Sc2In2YN5 (R3m) by r²SCAN -> volume of the conventional unit cell (hexagonal axes, Z = 3) 375.4 Å³